Calculated properties

Within r2SCAN meta-GGA, trigonal O6SbTiY [P-31c, no. 163] is found to have an isochoric heat capacity C_V at T = 50 K of 21.6 J/(mol K), an isochoric heat capacity C_V at T = 100 K of 62.1 J/(mol K), an isochoric heat capacity C_V at T = 200 K of 128.7 J/(mol K), an isochoric heat capacity C_V at T = 298 K of 166.5 J/(mol K), an isochoric heat capacity C_V at T = 600 K of 207.0 J/(mol K) and an isochoric heat capacity C_V at T = 1000 K of 217.8 J/(mol K).

orthorhombic In7Sn5 [Pmm2, no. 25] was studied in r2SCAN meta-GGA, where its E_coh per atom equals 2.66 eV/atom, its density of states at the Fermi energy equals 0.47 per eV per atom, its γ_band equals 13.3 mJ/(mol K²), its mass density equals 7.19 g/cc and its DFT+SOC formation energy equals 0.100 eV/atom.

BaPt5Sn3 [Cmcm] was studied in r2SCAN meta-GGA, where its energy above the ground-state hull equals 44 meV per atom, its E_coh per atom equals 5.12 eV/atom, its density of states at the Fermi energy equals 0.37 per eV per atom, its γ_band equals 7.92 mJ/(mol K²), its mass density equals 12.46 g/cc and its DFT+SOC formation energy equals -0.605 eV/atom.

tetragonal CuPd15Zn4 [P4/mmm, no. 123] was studied in r2SCAN meta-GGA, where its energy above the ground-state hull equals 37 meV per atom, its E_coh per atom equals 3.83 eV/atom, its density of states at the Fermi energy equals 1.02 per eV per atom, its γ_band equals 48.0 mJ/(mol K²) and its mass density equals 11.05 g/cc.

Pd9NiAg2 [P4/mmm] was studied in PBEsol+DMFT, where its electronic specific heat coefficient equals 37.45 mJ/(mol K²).

Ni5Al3 with Pt on 3 of 15 Ni sites and Pb on 4 of 9 Al sites was studied in r2SCAN meta-GGA (remark: it fails the test of stability), where its reaction volume change ΔV/V_0 (elements → compound) equals -8.48 %, its formation energy relative to the pure elements equals -0.248 eV/atom and its energy relative to competing phases equals 0.19 eV/atom.

C14 Laves phase ScTc2 was studied in r2SCAN, harmonic, at constant volume, where its harmonic heat capacity C_V at 298 K (r2SCAN) equals 70.2 J/(mol K).

orthorhombic AsNiPd [Pnma, no. 62] was studied in r2SCAN meta-GGA, where its energy above the ground-state hull equals 0.0 meV per atom, its E_coh per atom equals 4.21 eV/atom, its density of states at the Fermi energy equals 0.57 per eV per atom, its γ_band equals 4.02 mJ/(mol K²) and its mass density equals 9.43 g/cc. Experiment gives AsNiPd (majakite) a density of 10.5 g/cm³ (calculated from cell, X-ray).

Within r2SCAN meta-GGA, hexagonal Gd7Pd3 [P6_3mc, no. 186] is found to have an energy above the ground-state hull of 0.0 meV per atom, an E_coh per atom of 4.58 eV/atom, a density of states at the Fermi energy of 0.64 per eV per atom, a γ_band of 15.2 mJ/(mol K²) and a mass density of 8.52 g/cc.

Within r2SCAN meta-GGA, orthorhombic GaPd8Ta2 [Immm, no. 71] is found to have an energy above the ground-state hull of 85 meV per atom, an E_coh per atom of 5.13 eV/atom, a density of states at the Fermi energy of 0.33 per eV per atom, a γ_band of 8.6 mJ/(mol K²), a mass density of 12.45 g/cc and a DFT+SOC formation energy of -0.441 eV/atom.

orthorhombic Al2In3Y3 [Cmcm, no. 63] was studied in r2SCAN meta-GGA, where its energy above the ground-state hull equals 53 meV per atom, its E_coh per atom equals 3.90 eV/atom, its density of states at the Fermi energy equals 0.68 per eV per atom, its γ_band equals 12.88 mJ/(mol K²) and its mass density equals 5.64 g/cc.

Within r2SCAN+rVV10, ZrCl [R-3m] is found to have an energy above the ground-state hull of 0.0 meV per atom, an E_coh per atom of 5.23 eV/atom, a density of states at the Fermi energy of 0.23 per eV per atom, a γ_band of 1.08 mJ/(mol K²) and a mass density of 4.66 g/cc.

Within DFT (PBEsol), tetragonal Ca2CrMoO8 [I-4m2, no. 119] is found to have a mean high-frequency relative permittivity of 3.547, a mean linear thermal expansivity at room temperature of 8.185 ppm/K, an in-plane (⊥ c) coefficient of linear thermal expansion at room temperature of 3.315 ppm/K, a linear thermal expansion coefficient parallel to the c axis at room temperature of 17.92 ppm/K, a macroscopic Grüneisen parameter at room temperature of 0.861 and a C_p at room temperature of 226.2 J/(mol K).

Within r2SCAN+rVV10, monoclinic Br4Cs2O2U [P2_1/c, no. 14] is found to have an isochoric heat capacity C_V at T = 50 K of 121.5 J/(mol K), an isochoric heat capacity C_V at T = 100 K of 169.2 J/(mol K), an isochoric heat capacity C_V at T = 200 K of 197.1 J/(mol K), an isochoric heat capacity C_V at T = 298 K of 207.0 J/(mol K), an isochoric heat capacity C_V at T = 600 K of 217.8 J/(mol K) and an isochoric heat capacity C_V at T = 1000 K of 222.3 J/(mol K).

Within DFT (PBEsol), HfPd2Cu [P4/mmm] is found to have a minimum optical phonon frequency ω_min at the Γ point (imaginary modes negative) of 111.8 cm-1, a mean linear thermal expansivity at room temperature of 11.67 ppm/K, a macroscopic Grüneisen parameter at room temperature of 2.337, a C_p at room temperature of 101.24 J/(mol K) and an entropy (298.15 K) of 157.00 J/(mol K).

Within PBEsol+DMFT, Heusler AlCo2Nb [Fm-3m, no. 225] is found to have an electronic specific heat coefficient of 25.776 mJ/(mol K²).

Within r2SCAN meta-GGA, tetragonal B2V3 [P4/mbm, no. 127] is found to have a specific heat capacity at room temperature of 0.524 kJ/(kg K) and a molar electronic heat capacity C_e of 1.0 J/(mol K).

trigonal Ge2Sr [P-3m1, no. 164] was studied in r2SCAN meta-GGA, where its energy above the ground-state hull equals 0.0 meV per atom, its E_coh per atom equals 3.76 eV/atom, its density of states at the Fermi energy equals 0.09 per eV per atom, its γ_band equals 0.66 mJ/(mol K²) and its mass density equals 5.08 g/cc.

Within r2SCAN+rVV10, tetragonal Ag6BaBi2 [P4/mmm, no. 123] is found to have an energy above the ground-state hull of 66 meV per atom, an E_coh per atom of 3.13 eV/atom, a density of states at the Fermi energy of 0.32 per eV per atom, a γ_band of 6.66 mJ/(mol K²), a mass density of 9.24 g/cc and a DFT+SOC formation energy of -0.200 eV/atom.

Within r2SCAN meta-GGA, orthorhombic BaO6Te2 [Cmcm, no. 63] is found to have a vibrational contribution to the entropy at 50 K of 24.3 J/(mol K), a vibrational contribution to the entropy at 100 K of 66.6 J/(mol K), a vibrational contribution to the entropy at 200 K of 144.0 J/(mol K), a vibrational contribution to the entropy at 298 K of 207.0 J/(mol K), a vibrational contribution to the entropy at 600 K of 342.0 J/(mol K) and a vibrational contribution to the entropy at 1000 K of 451.8 J/(mol K).

monoclinic Al2GaN2Sb [P2_1, no. 4] was studied in DFT (PBEsol), where its minimum optical phonon frequency ω_min at the Γ point (imaginary modes negative) equals 97.60 cm-1, its mean linear thermal expansivity at room temperature equals 4.862 ppm/K, its macroscopic Grüneisen parameter at room temperature equals 0.826, its C_p at room temperature equals 118.14 J/(mol K) and its entropy (298.15 K) equals 125.88 J/(mol K).

Sr3MgZn3 [Cmcm] was studied in r2SCAN meta-GGA, where its energy above the ground-state hull equals 15 meV per atom, its E_coh per atom equals 1.82 eV/atom, its density of states at the Fermi energy equals 0.68 per eV per atom, its γ_band equals 11.20 mJ/(mol K²) and its mass density equals 3.88 g/cc.

monoclinic Ba2CuOP [P2_1/m, no. 11] was studied in r2SCAN meta-GGA, where its vibrational contribution to the entropy at 50 K equals 24.0 J/(mol K), its vibrational contribution to the entropy at 100 K equals 68.5 J/(mol K), its vibrational contribution to the entropy at 200 K equals 136.5 J/(mol K), its vibrational contribution to the entropy at 298 K equals 182.0 J/(mol K), its vibrational contribution to the entropy at 600 K equals 266.5 J/(mol K) and its vibrational contribution to the entropy at 1000 K equals 329.5 J/(mol K).

Within r2SCAN, harmonic, at constant volume, cubic CaPo [Fm-3m, no. 225] is found to have a harmonic heat capacity C_V at 298 K (r2SCAN) of 48.6 J/(mol K).